Simulation summary

HSE06 hybrid DFT predicts that triclinic C16H28N6O18P4Zn2 (P-1) has a calculated direct band gap of 5.44 eV and a calculated band-gap energy (incl. SOC) of 5.42 eV.
r2SCAN meta-GGA gives cubic Al2Ca3Cu6 (Im-3m) an electric field gradient V_zz at Ca of 2.74 ×10²¹ V/m², a Ca-site field-gradient asymmetry parameter of 0.00, an absolute value of eQV_zz/h at the calcium nucleus of 2.70 MHz, a position of the highest-frequency peak in the calcium NQR spectrum of 0.578 MHz, an electric field gradient V_zz at Cu of 5.23 ×10²¹ V/m² and a Cu-site field-gradient asymmetry parameter of 0.07.
rVV10+SOC gives an ultrathin sheet of tetragonal INpO (P4/nmm) (2-layer stack) (remark: doubtful) a work function φ of 3.82 eV.
r2SCAN meta-GGA gives orthorhombic Al5AuSc6 (Cmmm) a width of the energy range where the principal components of Re ε differ in sign of 0.00 eV and an average interband ε₂ between 800 and 2500 nm of 28.